r2SCAN run on Rh₃Ca₄ (#15) finished: product of resistivity and electron mean free path along the least favourable axis = 42.3 ×10⁻¹⁶ Ω m²
r2SCAN run on Ag₂IrSc₃ (#65) finished: product of resistivity and electron mean free path along the least favourable axis = 16.0 ×10⁻¹⁶ Ω m²
r2SCAN run on Zn₃La₂Ca₂ (#166) finished: product of resistivity and electron mean free path along the least favourable axis = 79.3 ×10⁻¹⁶ Ω m²
r2SCAN run on Zn₁₃Ru (#12) finished: product of resistivity and electron mean free path along the least favourable axis = 19.9 ×10⁻¹⁶ Ω m²
r2SCAN run on AlGaZn₂Ag (#11) finished: product of resistivity and electron mean free path along the least favourable axis = 15.3 ×10⁻¹⁶ Ω m²
r2SCAN run on Ag₄Cu (#129) finished: product of resistivity and electron mean free path along the least favourable axis = 9.37 ×10⁻¹⁶ Ω m²
r2SCAN run on MgPd5Pt2 (Pbam) finished: product of resistivity and electron mean free path along the least favourable axis = 11.0 ×10⁻¹⁶ Ω m²
r2SCAN run on Al₄GaCo₅ (#123) finished: product of resistivity and electron mean free path along the least favourable axis = 27.1 ×10⁻¹⁶ Ω m²